Computed values

La3YN4 (space group Pm-3m) by AM05 -> unit cell volume (Z = 1) 137.4 Å³, volume per atom 17.18 Å³
ordered PbS<sub>0.5</sub>Se<sub>0.5</sub> (space group R-3m, #166) by GGA-PBEsol -> volume of the conventional unit cell (hexagonal axes, 12 atoms) 324.4 Å³
BaZn<sub>2</sub>Si (space group R3m, #160) by PET-OMat-S (machine-learned potential) -> volume of the conventional unit cell (hexagonal axes, Z = 3) 296.2 Å³
Ge<sub>5</sub>Si (space group Imm2, #44) by LDA -> volume of the unit cell 256.9 Å³, number of atoms in the cell 12
In<sub>3</sub>NAs<sub>2</sub> (space group Imm2, #44) by GGA-PBEsol -> cell volume V (Z = 2) 278.4 Å³
Mn2FeF6 (space group C2/m) by r²SCAN+U -> unit cell volume 224.5 Å³, number of formula units Z 2
Zn2SnGeO6 (space group Ima2) by rigid-ion Morse (force field) -> unit cell volume 611.7 Å³, number of formula units Z 4, volume per atom 15.29 Å³
Sc<sub>2</sub>ZrB<sub>4</sub>S (space group P-6m2, #187) by r²SCAN -> unit cell volume 94.88 Å³, number of atoms in the cell 8
Y<sub>2</sub>IrNi<sub>3</sub> (space group R-3m, #166) by SOGGA11 -> conventional cell volume (hexagonal axes) 302.1 Å³, number of formula units Z 3
Bi1 Mg1 P1 Sr2 (space group Cmc21, no. 36) by r²SCAN -> volume of the conventional unit cell 625.9 Å³, number of formula units Z 4, volume per atom 31.30 Å³
HfZr<sub>5</sub>Fe<sub>8</sub>In<sub>2</sub> (space group C2/m, #12) by HSE -> volume of the unit cell (32 atoms) 488.2 Å³
MnNiAl2 (space group P4/mmm) by r²SCAN -> conventional cell volume (4 atoms) 51.08 Å³
TlAgNa2Br3Cl3 (space group P1, No. 1) by LDA -> volume of the unit cell (Z = 1) 252.9 Å³, volume per atom 25.29 Å³
Ba<sub>2</sub>LiMgAu<sub>4</sub>Zn<sub>4</sub> (space group C2/m, #12) by HSE -> volume of the conventional unit cell 546.1 Å³, number of formula units Z 2, volume per atom 22.76 Å³
Ca<sub>2</sub>La<sub>3</sub>Ge<sub>3</sub> (space group P6<sub>3</sub>/mcm, #193) by r²SCAN+rVV10 -> unit cell volume 463.5 Å³, number of atoms in the cell 16
SrPt<sub>3</sub>Al<sub>2</sub> (space group P6/mmm, #191) by rMS-RPBEl -> volume of the unit cell 109.7 Å³, number of formula units Z 1
Sc<sub>2</sub>PdSi<sub>3</sub> (space group Pmmn, #59) by r²SCAN -> unit cell volume 203.8 Å³, number of atoms in the cell 12
SiGe (space group Pmc21) by AM05 -> unit cell volume 258.1 Å³, number of formula units Z 6
Ag<sub>2</sub>NbOsO<sub>6</sub> (space group R-3, #148) by GGA-PBEsol -> volume of the conventional unit cell (hexagonal axes) 347.0 Å³, number of atoms in the cell 30
Zn<sub>2</sub>NBr (space group Pna2<sub>1</sub>, #33) by r²SCAN -> unit cell volume (Z = 4) 289.0 Å³
MnRuAs4 (space group P2/m) by PET-OMat-S (machine-learned potential) -> unit cell volume (Z = 1) 99.13 Å³
Hf<sub>3</sub>C<sub>2</sub>N (space group P-3m1, #164) by MACE-MPA-0 (machine-learned potential) -> unit cell volume (Z = 1) 73.30 Å³
Cd<sub>2</sub>Hg<sub>2</sub>Zn<sub>4</sub>P<sub>4</sub>Br<sub>3</sub>Cl (space group Fmm2, #42) by PET-OMAD-S (machine-learned potential) -> unit cell volume 1625 Å³, number of atoms in the cell 64
Mg<sub>2</sub>Al<sub>2</sub>B<sub>6</sub>O (space group R-3m, #166) by r²SCAN -> unit cell volume (hexagonal axes, 33 atoms) 292.1 Å³